HSE06 hybrid DFT gives the thallium gadolinium selenide TlGdSe₂ in R-3m a computed band-gap energy of 1.77 eV.
HSE06 hybrid DFT gives C₄H₁₀Cl₄HfSe₂ in P2₁ a computed band-gap energy of 4.56 eV.